First-principles data

Compound & Symmetry & Method & Remark & K/μ & Longitudinal wave speed c$_{L}$ [km s⁻¹] & Transverse acoustic velocity [km s⁻¹] & Mean sound velocity v$_{m}$ [km s⁻¹] & Debye temperature θ$_{D}$ [K] & κ$_{min}$ [W m-1 K-1] \\
\hline
Y$_{5}$RhIn$_{4}$ & #123 & r2SCAN & metallic, and in good metals electrons carry most of the heat & 2.40 & 4.00 & 2.07 & 2.32 & 236 & 0.53 \\
Mn3FeCr8O16 & Cm & r2SCAN+U & - & 2.67 & 7.57 & 3.79 & 4.25 & 574 & 1.7 \\
Ti8NbMo2 & C2/m & r2SCAN & metallic, and in good metals electrons carry most of the heat & 4.22 & 5.22 & 2.21 & 2.50 & 291 & 0.82 \\
CaSn$_{2}$As$_{2}$ & #166 & r2SCAN+rVV10 & metallic, and in good metals electrons carry most of the heat & 1.40 & 4.22 & 2.55 & 2.82 & 284 & 0.59 \\
gallium sesquisulfide (Ga$_{2}$S$_{3}$) & #166 & r2SCAN+rVV10 & - & 1.75 & 4.47 & 2.54 & 2.83 & 316 & 0.75 \\
Y$_{5}$BiP$_{4}$ & #166 & r2SCAN & metallic, and in good metals electrons carry most of the heat & 1.57 & 5.39 & 3.17 & 3.51 & 360 & 0.78 \\
MgMn$_{6}$O$_{12}$ & #9 & r2SCAN+U & - & 1.58 & 7.12 & 4.17 & 4.63 & 632 & 1.8 \\
ScMgIn & #194 & r2SCAN & metallic, and in good metals electrons carry most of the heat & 1.42 & 5.15 & 3.11 & 3.44 & 364 & 0.80 \\
Au$_{2}$(SeO$_{3}$)$_{2}$(SeO$_{4}$) & #36 & r2SCAN+rVV10 & - & 2.08 & 3.42 & 1.85 & 2.07 & 252 & 0.67 \\
HfFe$_{5}$ & #216 & r2SCAN & metallic, and in good metals electrons carry most of the heat & 1.78 & 5.54 & 3.14 & 3.49 & 438 & 1.2 \\
Y$_{4}$BiTe$_{3}$ & #139 & r2SCAN+rVV10 & metallic, and in good metals electrons carry most of the heat & 2.14 & 4.03 & 2.16 & 2.41 & 233 & 0.49 \\
IrPd$_{8}$ & #139 & r2SCAN & metallic, and in good metals electrons carry most of the heat & 2.86 & 4.71 & 2.30 & 2.59 & 313 & 0.86 \\
YAuO$_{3}$ & #11 & r2SCAN & - & 2.04 & 4.87 & 2.65 & 2.96 & 377 & 1.0 \\
V$_{3}$O$_{5}$F & #4 & r2SCAN+U & - & 2.04 & 8.45 & 4.60 & 5.13 & 704 & 2.1 \\
Sr$_{3}$Ga$_{2}$Sn$_{2}$ & #71 & r2SCAN & metallic, and in good metals electrons carry most of the heat & 1.38 & 4.00 & 2.43 & 2.69 & 255 & 0.50 \\
Zr$_{3}$TiAs$_{2}$P$_{2}$ & #156 & r2SCAN & metallic, and in good metals electrons carry most of the heat & 1.62 & 6.43 & 3.74 & 4.15 & 466 & 1.1 \\